Calculations on Fe5Si7 in I4mm (biaxial ε_∥ = -1%, (001) plane) with r2SCAN meta-GGA yield a magnetization M of 0.44 μB per atom.